First-principles data

YCu3As2 (yttrium copper arsenide) (No. 164) was studied in r2SCAN, where its cell volume (6 atoms) equals 97.26 Å³ and its volume per atom equals 16.21 Å³.
CsRbAu2 (I41/amd) was studied in PBE, where its cell volume equals 773.0 Å³, its number of formula units Z equals 4 and its volume per atom equals 48.31 Å³.
ScHfB4 (scandium hafnium boride) (No. 71) was studied in r2SCAN, where its cell volume equals 119.3 Å³ and its number of atoms in the cell equals 12.
Within HSE06+D3, LuBiO4 (Pbcm) is found to have a cell volume of 294.5 Å³, a number of formula units Z of 4 and a volume per atom of 12.27 Å³.
Within PET-OMat-S (machine-learned potential), VSn2 (Fddd) is found to have a cell volume (Z = 16) of 983.4 Å³.
ordered PbSe0.5Te0.5 (No. 166) was studied in PBEsol, where its cell volume (hexagonal axes) equals 367.7 Å³ and its number of atoms in the cell equals 12.
GeSi6C (No. 38) was studied in LDA, where its cell volume (16 atoms) equals 276.4 Å³.
Within SevenNet-0+D3(BJ) (machine-learned potential), Cd5HgO6 (cadmium mercury oxide) (No. 12) is found to have a cell volume of 325.7 Å³, a number of atoms in the cell of 24 and a volume per atom of 13.57 Å³.
Pr2Fe3CuB4 (praseodymium iron copper boride) (No. 21) was studied in PBEsol, where its cell volume equals 244.4 Å³ and its number of formula units Z equals 2.
Within r2SCAN, CsAgH2 (cesium silver hydride) (No. 140) is found to have a cell volume (Z = 4) of 371.4 Å³.
Within r²SCAN+rVV10, monoclinic magnesium tungstate is found to have a cell volume of 129.6 Å³, a number of atoms in the cell of 12 and a volume per atom of 10.80 Å³.
ThOsTe (thorium osmium telluride) (No. 216) was studied in r2SCAN, where its cell volume equals 303.8 Å³ and its number of atoms in the cell equals 12.
Pa2GeS (No. 166) was studied in r2SCAN, where its cell volume (hexagonal axes) equals 274.0 Å³ and its number of formula units Z equals 3.
CdBeS2 (cadmium beryllium sulfide) (No. 122) was studied in r²SCAN+rVV10, where its cell volume equals 301.6 Å³ and its number of formula units Z equals 4.
CsKHCl (No. 99) was studied in optB88-vdW, where its cell volume (4 atoms) equals 132.1 Å³.
Within optB86b-vdW, intermetallic ZrRhPtAu (No. 47) is found to have a cell volume of 65.52 Å³ and a number of atoms in the cell of 4.